Simulation summary

Task: estimate the CHGNet 0.3.0 (machine-learned potential) result for Sc2O3 (R-3c).
Answer: unit cell volume (hexagonal axes) 357.5 Å³ and number of atoms in the cell 30

Task: estimate the r2SCAN meta-GGA result for Hf2CAs (R3m).
Answer: unit cell volume (hexagonal axes) 190.3 Å³ and number of atoms in the cell 12

Q: What does r2SCAN meta-GGA give for YMoN2 (Pnma)?
A: The unit cell volume is 191.8 Å³ and the number of atoms in the cell is 16.

Task: estimate the SevenNet-0 (machine-learned potential) result for trirutile ZnSb2O6.
Answer: unit cell volume 212.5 Å³, number of formula units Z 2 and volume per atom 11.80 Å³

Task: estimate the rVV10 result for InB2N3 (Amm2).
Answer: unit cell volume 283.3 Å³ and number of formula units Z 4

Task: estimate the MACE-MPA-0 (machine-learned potential) result for WSiC2 (P3m1).
Answer: unit cell volume (4 atoms) 46.44 Å³

Task: estimate the DFT (PBEsol) result for Co8C3N (C2/m).
Answer: unit cell volume (24 atoms) 211.3 Å³

Q: What does PET-OMat-S (machine-learned potential) give for NbRuGa2 (I-4m2)?
A: The unit cell volume is 123.7 Å³ and the number of formula units Z is 2.

Q: What does DFT (PBEsol) give for Au4MnTe4 (I-42m)?
A: The unit cell volume (18 atoms) is 478.3 Å³.

Q: What does r2SCAN meta-GGA give for AlP2 (Pa-3)?
A: The unit cell volume (12 atoms) is 210.7 Å³.

Q: What does r²SCAN+rVV10 give for C14H14ClNO4 (Cc)?
A: The unit cell volume (Z = 4) is 1340 Å³ and the volume per atom is 9.850 Å³.

Q: What does PET-MAD-S 1.6 (machine-learned potential) give for cinnabar-type HgSe?
A: The unit cell volume is 167.8 Å³ and the number of formula units Z is 3.